formula  space group  method  result
EuPd2Ge2  P4/nmm  CHGNet 0.3.0 (machine-learned potential)  volume of the conventional unit cell (10 atoms) 197.6 Å³
Al4PSb3  Amm2  DFT (PBEsol)  conventional cell volume 428.5 Å³; number of atoms in the cell 16
ScBi3O4S2  Amm2  DFT (PBEsol)  unit-cell volume 331.2 Å³; number of formula units Z 2
Rb4CrBr6  P4/mnc  r2SCAN+U+rVV10  unit cell volume 746.2 Å³; number of formula units Z 2; volume per atom 33.92 Å³
Bi2Ge7Te10  R3m  r2SCAN+rVV10  volume of the conventional unit cell (hexagonal axes, Z = 3) 1654 Å³; volume per atom 29.01 Å³
V10Ge3Si3  Fmm2  r2SCAN meta-GGA  volume of the unit cell 855.0 Å³; number of formula units Z 4
MnPtAl  P63/mmc  BEEF-vdW  unit cell volume (6 atoms) 90.57 Å³
YUTe6  Amm2  r2SCAN+rVV10  unit cell volume 485.8 Å³; number of atoms in the cell 16; volume per atom 30.36 Å³
Ba2BiVO6  Cmc21  r2SCAN meta-GGA  volume of the unit cell 754.0 Å³; number of atoms in the cell 40; volume per atom 18.85 Å³
h-BN  P63/mmc  rev-vdW-DF2  unit-cell volume 35.72 Å³; number of formula units Z 2
RbSbO2  C2/c  r2SCAN meta-GGA  unit cell volume 337.4 Å³; number of atoms in the cell 16; volume per atom 21.09 Å³
TaAl  P4/mmm  DFT (PBEsol)  unit-cell volume 32.86 Å³; number of atoms in the cell 2